DFT results

r2SCAN+SOC run on Rh3Ir (space group Pmmm) finished: formation enthalpy = -0.02 eV/atom
r2SCAN+SOC run on Ga3InN3As (space group P3m1) finished: formation enthalpy = -0.35 eV/atom
r2SCAN run on MoZr3N5 (space group C2/m) finished: formation enthalpy = -1.47 eV/atom
r2SCAN+U run on TiCr2Sr3O9 (space group C2) finished: formation enthalpy = -2.91 eV/atom
r2SCAN run on La2Mg4RhIr (space group Amm2) finished: formation enthalpy = -0.49 eV/atom
r2SCAN+rVV10 run on suredaite (SnPbS3) finished: formation enthalpy = -0.60 eV/atom
PBEsol run on Ba2SnO4 (space group Pbam) finished: formation enthalpy = -2.33 eV/atom
r2SCAN run on Zr3Pd3Sb4 (space group I-43d) finished: formation enthalpy = -0.76 eV/atom
r2SCAN+rVV10 run on ZnSmCsTe3 (space group Cmcm) finished: formation enthalpy = -1.31 eV/atom
r2SCAN run on PbGeF6 (space group R-3) finished: formation enthalpy = -2.67 eV/atom
SevenNet-0 (machine-learned potential) run on MnAs2 (space group Pnnm) finished: formation enthalpy = -0.29 eV/atom
r2SCAN+U run on Cr2La2BaO7 (space group I4/mmm) finished: formation enthalpy = -3.16 eV/atom
r2SCAN run on TeSeO4 (space group Ima2) finished: formation enthalpy = -0.90 eV/atom
rVV10 run on Ti2Sn3S4Se6 (space group Cm), sheet, 1 layer finished: formation enthalpy = -0.58 eV/atom
r2SCAN run on Sc4GeP2 (space group Cmcm) finished: formation enthalpy = -1.27 eV/atom
r2SCAN run on Ga3AgZr3 (space group C2/m) finished: formation enthalpy = -0.54 eV/atom
LDA run on Heusler SnPd2Sc (remark: doubtful: it includes the strain energy of another functional's geometry) finished: formation enthalpy = -0.91 eV/atom
HSE06+D3(BJ) run on BiSnPd (space group R-3m) finished: formation enthalpy = -0.41 eV/atom
r2SCAN run on ZnMo3N6 (space group R3m) finished: formation enthalpy = -0.41 eV/atom
r2SCAN run on ordered Hf0.8Zr0.2N (space group R3m) finished: formation enthalpy = -1.92 eV/atom
r2SCAN run on Rb2BaSn2Te4 (space group C2/m) finished: formation enthalpy = -1.05 eV/atom
PET-MAD-S 1.6 (machine-learned potential) run on Ti3Nb2VGeSi2 (space group Amm2) finished: formation enthalpy = -0.62 eV/atom
PET-OMat-S (machine-learned potential) run on SbCu (space group P63/mmc) finished: formation enthalpy = 0.03 eV/atom
r2SCAN run on PtV8Ta3 (space group R3m) finished: formation enthalpy = -0.18 eV/atom